{"formula": "olivine-type Ca2SnS4", "xc": "r²SCAN+rVV10 shifted to the HSE06 gap", "refractive index at 589 nm for light polarized along a": 2.19, "refractive index n along [010] at λ = 589 nm": 2.19, "refractive index for 589 nm light polarised parallel to the c-axis": 2.30}
{"formula": "CaAg2ZnF8", "sg": "P-1, triclinic", "xc": "DFT-r2SCAN", "F_vib(50 K) [meV atom⁻¹]": 42, "F_vib(100 K) [meV atom⁻¹]": 39, "F_vib(200 K) [meV atom⁻¹]": 23, "F_vib(298 K) [meV atom⁻¹]": -2, "F_vib(600 K) [meV atom⁻¹]": -120, "F_vib(1000 K) [meV atom⁻¹]": -334}
{"formula": "Ca3CdTe4", "sg": "P-43m, cubic", "xc": "r²SCAN+rVV10, harmonic", "lowest Γ-point optical phonon frequency (r2SCAN, negative if imaginary) [1/cm]": 35, "maximum Γ-point phonon frequency ω_max (r²SCAN, no non-analytic term correction) [1/cm]": 201, "lowest cell-doubling phonon frequency (r2SCAN, negative if imaginary) [1/cm]": 20, "r2SCAN most negative phonon frequency (0 if no imaginary modes) [1/cm]": 0, "maximum phonon energy ħω_max (r²SCAN) [1/cm]": 224, "first moment of the normalized r2SCAN phonon density of states [1/cm]": 116}
{"formula": "CoPSe", "sg": "P21/c", "case": "+2.4% biaxial strain in the (100) plane", "xc": "PET-OMat-S (machine-learned potential)", "E_strain [meV atom⁻¹]": 16.94, "half-trace of the in-plane stress tensor (compression negative) [GPa]": 7.081}
{"formula": "Ag3PtRh3O8", "sg": "C2/m", "xc": "DFT-r2SCAN", "44 component of the elastic stiffness tensor in Voigt notation [GPa]": 8.6, "55 component of the elastic stiffness tensor in Voigt notation [GPa]": 7.2, "66 component of the elastic stiffness tensor in Voigt notation [GPa]": 67.5, "15 component of the elastic stiffness tensor in Voigt notation [GPa]": -3.0, "25 component of the elastic stiffness tensor in Voigt notation [GPa]": 1.2, "35 component of the elastic stiffness tensor in Voigt notation [GPa]": -1.1}
{"formula": "LiZrP", "sg": "I4/mmm, tetragonal", "xc": "DFT-r2SCAN", "shortest Li–Li distance [Å]": 2.59, "shortest Li–P distance [Å]": 2.61, "shortest Zr–P distance [Å]": 2.68}
{"formula": "Sr2PtO3", "sg": "Immm, orthorhombic", "xc": "r²SCAN with spin–orbit coupling", "remark": "The undoped crystal's own electrons and holes change the coefficient by 10 μV/K or more up to 10¹⁹ per cm³ at 600 K and up to 10²⁰ at 900 K, and the second set's often at heavier doping and lower temperature too. Those values, of which some even have their sign reversed, hang on the gap, and on giving electrons and holes the same relaxation time. r2SCAN usually makes a gap too narrow. HSE06 gives these bands a gap of 1.98 eV", "Seebeck coefficient at zero doping and T = 600 K [μV/K]": -346, "Seebeck coefficient at zero doping and T = 900 K [μV/K]": -252}
{"formula": "Ba2ZnO2F2", "sg": "I4/mmm, tetragonal", "xc": "DFT-r2SCAN", "conduction-band effective mass parallel to the ab plane [m0]": 0.35, "effective mass of electrons along the crystallographic c axis [m0]": 1.8}
{"formula": "Mn3Pd5", "sg": "Cmmm, orthorhombic", "case": "(110) surface, MnPd-terminated, with Pd beneath and, on the other side, Pd-terminated, with Mn beneath", "xc": "DFT-r2SCAN", "averaged surface energy E_surf [J m⁻²]": 1.78, "average of the principal surface stresses (mean of both faces, tension positive) [N/m]": 1.2}
{"formula": "MgVRu2", "sg": "P4/mmm, tetragonal", "case": "neutral vanadium vacancy, 32 atoms/cell", "xc": "DFT-HSE06", "electronic DOS in a window of about ±0.4 eV centered on the Fermi energy [states/eV per atom]": 0.593}
{"formula": "Ba7SnBi2O2", "sg": "I4/mmm, tetragonal", "xc": "r²SCAN+rVV10", "number of electrons in occupied 6s states per Bi atom": 1.8, "bismuth 6s band centre (filled states only, valence band top at zero) [eV]": -10.21, "number of electrons in occupied 6p states per Bi atom": 4.8, "bismuth 6p band centre (filled states only, valence band top at zero) [eV]": -1.74, "number of electrons in occupied 2p states per O atom": 5.3, "oxygen 2p band centre (filled states only, valence band top at zero) [eV]": -3.71}
{"formula": "Lu2Ge2O7", "sg": "P-1", "case": "Lu vacancy, site 2i at 0.23 0.45 0.24", "xc": "r²SCAN with HSE06 band edges", "remark": "further charges may be stable", "spectral width of the emission at T = 300 K (e⁻ capture, initial q = -2) [eV]": 0.68}